DFT results

r2SCAN+rVV10 shifted to the HSE06 gap predicts that As$_2$Cs$_2$K$_3$Ni (space group P6$_3$/mmc, #194) has a calculated onset above band gap of 0.17 eV, an onset of direct absorption at 10 per μm of 1.55 eV, a direct absorption at 589 nm of 11 per μm and an efficiency of an ideal solar cell 0.5 μm thick by direct absorption of 20.3 %.

r2SCAN+rVV10 gives I$_4$NaPa (space group C2/m, #12) a mean Bader charge (Na) of 0.86 e, a mean Bader charge (Pa) of 1.83 e and a mean Bader charge (I) of -0.67 e.

r²SCAN predicts that GdO$_2$ (space group C2/m, #12) (T = 300 K) has a lattice thermal conductivity of 12 W/(m K), an isotopically pure lattice thermal conductivity of 12 W/(m K), a lattice thermal conductivity in 100 nm grains of 7.3 W/(m K), a lattice thermal diffusivity of 4.8 mm²/s, an isochoric heat capacity of 2.50 MJ/(m³ K) and a heat capacity weighted anharmonic linewidth percent of frequency of 1.6.

HSE06 + SOC gives CB electrons in Ca$_2$In$_2$S$_5$ (space group P$\bar{3}$m1, #164) a Seebeck coefficient at 600 K (doping 1e+18 per cm³) of -413 μV/K, a Seebeck coefficient at 600 K (doping 1e+19 per cm³) of -223 μV/K and a Seebeck coefficient at 600 K (doping 1e+20 per cm³) of -71 μV/K.

r²SCAN gives the (010) barium molybdate surface (space group C2/m, #12) (terminated by 2 O (out of MoO$_2$) over Mo (out of MoO$_2$) and Ba) a surface energy of 0.3 J/m2.

PBEsol+U gives 2H-YCuO2 (space group P63/mmc) (+1.6% uniaxial strain along [0001]) an energy relative to the unstrained cell of 2.471 meV/atom and a uniaxial stress, positive in tension of 3.494 GPa.

r2SCAN+rVV10 gives YSbTe (space group I4/mmm) a colour CIELAB (L*) of 65, a colour CIELAB (a*) of -1, a colour CIELAB (b*) of -6 and a colour CIELAB (C*) of 6.

r2SCAN + SOC predicts that CB electrons in rubidium tetrafluoroaluminate (space group P4/mbm, #127) has a Seebeck coefficient at 900 K (doping 1e+18 per cm³) of -547 μV/K, a Seebeck coefficient at 900 K (doping 1e+19 per cm³) of -350 μV/K and a Seebeck coefficient at 900 K (doping 1e+20 per cm³) of -166 μV/K.

r2SCAN+rVV10 gives CuScSeSrTe$_2$ (space group Cmcm, #63) an electrons per atom (filled shells, Cu 3d) of 9.8, a band centre from the valence band top (filled shells, Cu 3d) of -2.42 eV, an electrons per atom (filled shells, Sc 3d) of 1.7, a band centre from the valence band top (filled shells, Sc 3d) of -2.79 eV, an electrons per atom (filled shells, Te 5s) of 1.8 and a band centre from the valence band top (filled shells, Te 5s) of -11.24 eV.

HSE06 gives CaCu$_2$Ge$_2$Sc (space group P$\bar{3}$m1, #164) (remark: doubtful: it includes the strain energy of another functional's geometry) a formation energy of -0.6 eV/atom.

r²SCAN gives Fe$_6$RhSi (space group P4/mmm, #123) a magnetisation of 2.05 T and a spin polarisation at Fermi level of -49 %.

r2SCAN+U gives F$_6$GaNiPd (space group C2/c, #15) a rms displacement at 298 K (Ni, a) of 0.091 Å, a rms displacement at 298 K (Ni, b) of 0.096 Å, a rms displacement at 298 K (Ni, c) of 0.123 Å, a rms displacement at 298 K (Pd, a) of 0.110 Å, a rms displacement at 298 K (Pd, b) of 0.122 Å and a rms displacement at 298 K (Pd, c) of 0.104 Å.

HSE06 + SOC gives hole carriers in strontium pyroniobate (space group Cmcm, #63) a Seebeck coefficient at 900 K (doping 1e+18 per cm³) of 817 μV/K, a Seebeck coefficient at 900 K (doping 1e+19 per cm³) of 619 μV/K, a Seebeck coefficient at 900 K (doping 1e+20 per cm³) of 421 μV/K and a Seebeck coefficient at 900 K (doping 1e+21 per cm³) of 223 μV/K.

rSCAN gives GeIrTa (space group P$\bar{6}$m2, #187) a density of states within about 0.2 eV of the Fermi level of 0.238 states/eV per atom.

r²SCAN gives Gd$_3$O$_6$Y (space group R$\bar{3}$, #148) (T = 600 K) a lattice thermal conductivity (a) of 5.1 W/(m K), a lattice thermal conductivity (b) of 5.1 W/(m K) and a lattice thermal conductivity (c) of 4.6 W/(m K).

PBEsol gives PdP2 (space group Pa-3) a shear modulus (Hill average) of 94.91 GPa, a Young's modulus (Hill average) of 238.2 GPa, an elastic constant C11 of 347.3 GPa, an elastic constant C12 of 69.36 GPa and an elastic constant C44 of 73.20 GPa.

r²SCAN predicts that AlNi$_2$Pt$_6$ (space group C2/m, #12) has a plasma frequency of 3.77 eV, a rms Fermi velocity of 3.55 ×10⁵ m/s, a resistivity times mean free path of 14.2 ×10⁻¹⁶ Ω m², a lowest plasma frequency of 3.52 eV, a highest plasma frequency of 3.93 eV and a resistivity times mean free path along best axis of 13.1 ×10⁻¹⁶ Ω m².

r²SCAN predicts that LaN$_2$OW (space group P2$_1$/c, #14) (remark: metallic, and in good metals electrons carry most of the heat) has a bulk over shear modulus of 2.19, a longitudinal sound speed of 6.18 km/s, a transverse sound speed of 3.29 km/s, a mean sound speed of 3.68 km/s, a Debye temperature of 469 K and a minimum lattice thermal conductivity of 1.3 W/(m K).

r²SCAN predicts that PtRh$_2$Sc$_4$Sn (space group R$\bar{3}$m, #166) has a wavelength (dip in reflectance) of 530 nm and a reflectance (dip in reflectance) of 30 %.

r2SCAN+rVV10 gives CsGaSb2 (space group C2/c) a nearest neighbours (Ga–Sb) of 2.71 Å and a nearest neighbours (Cs–Ga) of 3.83 Å.

r2SCAN+rVV10 predicts that the (110) AlNaP$_3$Sr$_2$ surface (space group C2/m, #12) (remark: may be polar) has a surface energy of 0.9 J/m2.

r²SCAN gives Sr2InSi2 (space group Cmmm) a width of hyperbolic range of 0.00 eV and a mean interband ε2 from 800 to 2500 nm of 12.

r²SCAN gives MnRu$_5$Sc$_4$ (space group P4/mmm, #123) (remark: metallic, and in good metals electrons carry most of the heat) a bulk over shear modulus of 2.21, a longitudinal sound speed of 5.69 km/s, a transverse sound speed of 3.02 km/s, a mean sound speed of 3.38 km/s, a Debye temperature of 402 K and a minimum lattice thermal conductivity of 1.0 W/(m K).

r²SCAN predicts that B$_6$CdHfO$_{18}$Sr$_6$ (space group R$\bar{3}$, #148) has a strongest Raman line of 285 cm-1, a strongest Raman line percent of area of 19, a strongest Raman line efficiency of 24 ×10⁻⁹ per cm per sr, a total Raman efficiency of 130 ×10⁻⁹ per cm per sr and a mean electronic permittivity of 3.12.